Simulation summary

Compound, Symmetry, System, Functional, Result
orthorhombic Ba6Gd2Te3O18, Immm, -, "harmonic phonons (r2SCAN, with PBEsol's Born charges)", "upper-to-lower edge frequency ratio of the lowest phonon band gap (r2SCAN, 1 if no gap) 1.18; zero-point energy (ZPE) calculated with r2SCAN 56.2 meV atom⁻¹; r2SCAN vibrational entropy at 298 K 742 J/(mol K); r2SCAN harmonic phonon heat capacity at 298 K 583 J/(mol K)"
cubic YMg2, Fd-3m, -, "r2SCAN, harmonic", "upper-to-lower edge frequency ratio of the lowest phonon band gap (r2SCAN, 1 if no gap) 1.24; zero-point energy (ZPE) calculated with r2SCAN 30.0 meV atom⁻¹; r2SCAN vibrational entropy at 298 K 103.5 J/(mol K)"
tetragonal aluminum arsenate (AlAsO4), I-4, -, "r2SCAN+rVV10, harmonic", "upper-to-lower edge frequency ratio of the lowest phonon band gap (r2SCAN, 1 if no gap) 1.08; zero-point energy (ZPE) calculated with r2SCAN 87.2 meV atom⁻¹; r2SCAN vibrational entropy at 298 K 105.0 J/(mol K)"
Sr2EuMgSi2O8, P21/c, -, "harmonic phonons (r2SCAN, with PBEsol+U's Born charges)", "upper-to-lower edge frequency ratio of the lowest phonon band gap (r2SCAN, 1 if no gap) 1.1; zero-point energy (ZPE) calculated with r2SCAN 72.6 meV atom⁻¹; r2SCAN vibrational entropy at 298 K 291 J/(mol K); r2SCAN harmonic phonon heat capacity at 298 K 256 J/(mol K)"
δ-Pd2Al3, P-3m1, -, "r2SCAN, harmonic", "upper-to-lower edge frequency ratio of the lowest phonon band gap (r2SCAN, 1 if no gap) 1.04; zero-point energy (ZPE) calculated with r2SCAN 39.5 meV atom⁻¹; r2SCAN vibrational entropy at 298 K 138.5 J/(mol K)"
tetragonal ordered Hg0.5Zn0.5Te, I-42d, -, "r2SCAN+rVV10, harmonic", "upper-to-lower edge frequency ratio of the lowest phonon band gap (r2SCAN, 1 if no gap) 1.15; zero-point energy (ZPE) calculated with r2SCAN 19.7 meV atom⁻¹; r2SCAN vibrational entropy at 298 K 94.4 J/(mol K)"
orthorhombic BeAl2TiO6, Pnma, -, "r2SCAN, harmonic", "upper-to-lower edge frequency ratio of the lowest phonon band gap (r2SCAN, 1 if no gap) 1; zero-point energy (ZPE) calculated with r2SCAN 92.6 meV atom⁻¹; r2SCAN vibrational entropy at 298 K 109 J/(mol K)"
AgZn7, Fm-3m, -, "r2SCAN, harmonic", "upper-to-lower edge frequency ratio of the lowest phonon band gap (r2SCAN, 1 if no gap) 1; zero-point energy (ZPE) calculated with r2SCAN 22.0 meV atom⁻¹; r2SCAN vibrational entropy at 298 K 328.0 J/(mol K)"
TiV2C2, R-3m, element: V, "r2SCAN, harmonic", "upper-to-lower edge frequency ratio of the lowest phonon band gap (r2SCAN, 1 if no gap) 1.34; zero-point energy (ZPE) calculated with r2SCAN 79.5 meV atom⁻¹; r2SCAN vibrational entropy at 298 K 70.0 J/(mol K); mean vibration frequency of vanadium atoms with the r²SCAN meta-GGA 276 1/cm; vanadium mean force constant ⟨F⟩ calculated with r2SCAN 254 N/m; square root of the one-axis MSD of vanadium atoms at 0 K calculated with the r²SCAN functional 0.0364 angstrom"
orthorhombic LiSi3N4, Cmc21, -, "r2SCAN, harmonic", "upper-to-lower edge frequency ratio of the lowest phonon band gap (r2SCAN, 1 if no gap) 1.01; zero-point energy (ZPE) calculated with r2SCAN 105.4 meV atom⁻¹; r2SCAN vibrational entropy at 298 K 81.6 J/(mol K)"
monoclinic YCu2ScTe4, P2/m, -, "r2SCAN, harmonic", "upper-to-lower edge frequency ratio of the lowest phonon band gap (r2SCAN, 1 if no gap) 1; zero-point energy (ZPE) calculated with r2SCAN 21.9 meV atom⁻¹; r2SCAN vibrational entropy at 298 K 337.6 J/(mol K)"
monoclinic bismuth scandate (BiScO3), C2/c, -, "r2SCAN, harmonic", "upper-to-lower edge frequency ratio of the lowest phonon band gap (r2SCAN, 1 if no gap) 1.05; zero-point energy (ZPE) calculated with r2SCAN 57.0 meV atom⁻¹; r2SCAN vibrational entropy at 298 K 115.5 J/(mol K)"